Simulation summary

Calculations on a substitutional Nb impurity at the Ti site in triclinic TiZrCa2Si2O10 (P-1) with HSE06 yield a (0/+) donor level above the valence band of 3.79 eV and a donor ionization energy (0/+) of 1.22 eV.

Calculations on a substitutional F impurity at the Se site in trigonal Bi2Ca2Se5 (P-3m1) (Wyckoff position 2d (1/3, 2/3, 0.8)) with r2SCAN+rVV10 with HSE06 band edges (remark: further charges may be stable) yield a (−/+) transition level above the valence band of 0.93 eV and a (−/+) transition level below the conduction band of 0.51 eV.